We ran r²SCAN on CaMgCu2 (space group Pnma, #62) and found that its energy above hull (E_hull) is 52 meV atom⁻¹, its cohesive energy is 2.97 eV atom⁻¹, its density of states at the Fermi level is 0.39 per eV per atom, its unrenormalised electronic heat capacity coefficient is 3.72 mJ/(mol K²) and its D_calc is 4.13 g/cm3. We ran r²SCAN on Ni7Ga2Ge2 (space group P-6m2, #187) and found that its energy above hull (E_hull) is 50 meV atom⁻¹, its cohesive energy is 4.44 eV atom⁻¹, its density of states at the Fermi level is 0.39 per eV per atom, its unrenormalised electronic heat capacity coefficient is 10.1 mJ/(mol K²) and its D_calc is 8.68 g/cm3. We ran r²SCAN on Hf3B2Bi (space group P63/mmc, #194) and found that its energy above hull (E_hull) is 73 meV atom⁻¹, its cohesive energy is 6.20 eV atom⁻¹, its density of states at the Fermi level is 0.26 per eV per atom, its unrenormalised electronic heat capacity coefficient is 3.72 mJ/(mol K²), its D_calc is 12.07 g/cm3 and its SOC-corrected formation energy is -0.565 eV atom⁻¹. We ran r²SCAN on Zr2Rh2Sn (space group P4/mbm) and found that its energy above hull (E_hull) is 30 meV atom⁻¹, its cohesive energy is 5.93 eV atom⁻¹, its density of states at the Fermi level is 0.45 per eV per atom, its unrenormalised electronic heat capacity coefficient is 5.35 mJ/(mol K²), its D_calc is 9.03 g/cm3 and its SOC-corrected formation energy is -0.819 eV atom⁻¹. When CeMnAl2 (space group Cmcm, #63) is calculated with r²SCAN, the energy above hull (E_hull) is 39 meV atom⁻¹, the cohesive energy is 3.95 eV atom⁻¹, the density of states at the Fermi level is 0.26 per eV per atom, the unrenormalised electronic heat capacity coefficient is 2.44 mJ/(mol K²) and the D_calc is 5.69 g/cm3. When MgHfNi4 (space group F-43m, #216) is calculated with PBEsol+DMFT, the Sommerfeld parameter γ is 12.348 mJ/(mol K²). When Pd2HfGe (space group Cmcm, #63) is calculated with r²SCAN, the energy above hull (E_hull) is 97 meV atom⁻¹, the cohesive energy is 5.32 eV atom⁻¹, the density of states at the Fermi level is 0.57 per eV per atom, the unrenormalised electronic heat capacity coefficient is 5.36 mJ/(mol K²), the D_calc is 11.7 g/cm3 and the SOC-corrected formation energy is -0.708 eV atom⁻¹. We ran PBEsol+DMFT on LiCo2Ge (space group I4/mmm, #139) and found that its Sommerfeld parameter γ is 5.696 mJ/(mol K²). We ran r2SCAN, harmonic on Ag2MgSiTe4 (space group I-42m) and found that its upper bound over lower bound of the lowest forbidden phonon frequency range (DFT-r2SCAN, 1 if there is none) is 1.41, its r2SCAN ZPE is 25.3 meV atom⁻¹ and its r2SCAN vibrational entropy at 298 K is 343.2 J/(mol K). When Ag6ZnF8 (space group R-3, #148) is calculated with r²SCAN, the vibrational entropy S_vib at T = 50 K is 90 J/(mol K), the vibrational entropy S_vib at T = 100 K is 219 J/(mol K), the vibrational entropy S_vib at T = 200 K is 418 J/(mol K), the vibrational entropy S_vib at T = 298 K is 554 J/(mol K), the vibrational entropy S_vib at T = 600 K is 806 J/(mol K) and the vibrational entropy S_vib at T = 1000 K is 994 J/(mol K). When Ag2BeSnS4 (space group I-4, #82) is calculated with r²SCAN, the Cv(50 K) is 61.6 J/(mol K), the Cv(100 K) is 106.4 J/(mol K), the Cv(200 K) is 156.8 J/(mol K), the Cv(298 K) is 176.8 J/(mol K), the Cv(600 K) is 192.8 J/(mol K) and the Cv(1000 K) is 196.8 J/(mol K). When Gd3ScO6 (space group R-3) is calculated with r²SCAN, the vibrational entropy S_vib at T = 50 K is 14 J/(mol K), the vibrational entropy S_vib at T = 100 K is 54 J/(mol K), the vibrational entropy S_vib at T = 200 K is 141 J/(mol K), the vibrational entropy S_vib at T = 298 K is 215 J/(mol K), the vibrational entropy S_vib at T = 600 K is 371 J/(mol K) and the vibrational entropy S_vib at T = 1000 K is 494 J/(mol K).